DFT results

* Ag2CdSnTe2Se2 in Fmm2: HSE06+SOC undoped conductivity over relaxation time (a, 300 K) 0.0015 ×10¹⁸ per Ω m s, undoped conductivity over relaxation time (a, 600 K) 0.12 ×10¹⁸ per Ω m s, undoped conductivity over relaxation time (a, 900 K) 0.68 ×10¹⁸ per Ω m s, undoped conductivity over relaxation time (b, 300 K) 0.00071 ×10¹⁸ per Ω m s, undoped conductivity over relaxation time (b, 600 K) 0.063 ×10¹⁸ per Ω m s, undoped conductivity over relaxation time (b, 900 K) 0.38 ×10¹⁸ per Ω m s
* tetragonal Ba2Zn3As2O2 in I4/mmm: HSE06+SOC undoped conductivity over relaxation time (a, 600 K) 0.00055 ×10¹⁸ per Ω m s, undoped conductivity over relaxation time (a, 900 K) 0.024 ×10¹⁸ per Ω m s, undoped conductivity over relaxation time (c, 600 K) 6.9e-05 ×10¹⁸ per Ω m s, undoped conductivity over relaxation time (c, 900 K) 0.0032 ×10¹⁸ per Ω m s
* rhombohedral Y3Ag3TiS8 in R-3m: r2SCAN+SOC (remark: The undoped crystal's own electrons and holes change the coefficient by 10 μV/K or more up to 10¹⁹ per cm³ at 900 K, and the second set's often at heavier doping and lower temperature too. Those values hang on the gap, and on giving electrons and holes the same relaxation time. r2SCAN usually makes a gap too narrow. HSE06 gives these bands a gap of 1.70 eV) undoped conductivity over relaxation time (a, 600 K) 0.0044 ×10¹⁸ per Ω m s, undoped conductivity over relaxation time (a, 900 K) 0.13 ×10¹⁸ per Ω m s, undoped conductivity over relaxation time (c, 600 K) 0.0047 ×10¹⁸ per Ω m s, undoped conductivity over relaxation time (c, 900 K) 0.14 ×10¹⁸ per Ω m s
* Pt3Si in Pnma: r2SCAN+SOC (remark: The undoped crystal's own electrons and holes change the coefficient by 10 μV/K or more up to 10²¹ per cm³ at 300 K, up to 10²¹ at 600 K and up to 10²¹ at 900 K, and the second set's often at heavier doping and lower temperature too. Those values hang on the overlap, and on giving electrons and holes the same relaxation time) undoped conductivity over relaxation time (a, 300 K) 74 ×10¹⁸ per Ω m s, undoped conductivity over relaxation time (a, 600 K) 83 ×10¹⁸ per Ω m s, undoped conductivity over relaxation time (a, 900 K) 94 ×10¹⁸ per Ω m s, undoped conductivity over relaxation time (b, 300 K) 130 ×10¹⁸ per Ω m s, undoped conductivity over relaxation time (b, 600 K) 140 ×10¹⁸ per Ω m s, undoped conductivity over relaxation time (b, 900 K) 150 ×10¹⁸ per Ω m s
* kesterite AgCuZnSnSe4: HSE06+SOC undoped conductivity over relaxation time (a, 600 K) 0.0025 ×10¹⁸ per Ω m s, undoped conductivity over relaxation time (a, 900 K) 0.053 ×10¹⁸ per Ω m s, undoped conductivity over relaxation time (c, 600 K) 0.0024 ×10¹⁸ per Ω m s, undoped conductivity over relaxation time (c, 900 K) 0.050 ×10¹⁸ per Ω m s
* tetragonal GeS (germanium(II) sulfide) in P4/nmm: r2SCAN+SOC (remark: The undoped crystal's own electrons and holes change the coefficient by 10 μV/K or more up to 10¹⁸ per cm³ at 900 K, and the second set's often at heavier doping and lower temperature too. Those values hang on the gap, and on giving electrons and holes the same relaxation time. r2SCAN usually makes a gap too narrow. HSE06 gives these bands a gap of 1.13 eV) undoped conductivity over relaxation time (a, 600 K) 0.0055 ×10¹⁸ per Ω m s, undoped conductivity over relaxation time (a, 900 K) 0.19 ×10¹⁸ per Ω m s, undoped conductivity over relaxation time (c, 600 K) 0.0015 ×10¹⁸ per Ω m s, undoped conductivity over relaxation time (c, 900 K) 0.068 ×10¹⁸ per Ω m s
* CaBi2Se4 in R-3m: HSE06+SOC undoped conductivity over relaxation time (300 K) 1.1e-05 ×10¹⁸ per Ω m s, undoped conductivity over relaxation time (600 K) 0.0087 ×10¹⁸ per Ω m s, undoped conductivity over relaxation time (900 K) 0.098 ×10¹⁸ per Ω m s
* orthorhombic Ca3SiO in Pnma: r2SCAN+SOC (remark: The undoped crystal's own electrons and holes change the coefficient by 10 μV/K or more up to 10¹⁸ per cm³ at 600 K and up to 10¹⁹ at 900 K, and the second set's often at heavier doping and lower temperature too. Those values hang on the gap, and on giving electrons and holes the same relaxation time. r2SCAN usually makes a gap too narrow. HSE06 gives these bands a gap of 0.62 eV) undoped conductivity over relaxation time (a, 300 K) 0.0029 ×10¹⁸ per Ω m s, undoped conductivity over relaxation time (a, 600 K) 0.21 ×10¹⁸ per Ω m s, undoped conductivity over relaxation time (a, 900 K) 1.1 ×10¹⁸ per Ω m s